Simulation summary

Crystal & Space group & Case & Theory & Compression modulus [GPa] \\
\hline
HfHO & P$\bar{4}$m2 & - & r2SCAN+rVV10 & 188 \\
strontium magnesium gold silicide (SrMgAuSi$_2$) & I$\bar{4}$m2 & - & r²SCAN & 74 \\
aluminum hafnium oxide (Al$_2$HfO$_5$) & Cmcm & - & r²SCAN & 178 \\
barium iridium gallium boride (BaIr$_2$Ga$_2$B) & P4/mmm & - & r²SCAN & 94 \\
potassium gold chloride (K$_5$AuCl$_4$) & C2/m & - & PBEsol & 17 \\
PrH2 & Fm-3m & - & r²SCAN & 72 \\
osmium oxide (OsO$_4$) & I$\bar{4}$2m & - & HSE06+D3 & 8 \\
Sb$_4$O$_2$S$_2$TeSe & P$\bar{1}$ & P$\bar{1}$-ordered, unlike-pair fraction 100% & MACE-MPA-0+D3(BJ) (machine-learned potential) & 31 \\
Si2Te3 & P-31m & - & r2SCAN+rVV10 & 32 \\
manganese indium nitride (Mn$_6$In$_2$N) & P4/mmm & - & PET-OMat-S (machine-learned potential) & 46 \\
LiIrSn$_4$ intermetallic & I4/mcm & - & r²SCAN & 80 \\
La$_2$TiZnAs$_2$O$_2$ & P$\bar{4}$m2 & - & PBEsol & 84 \\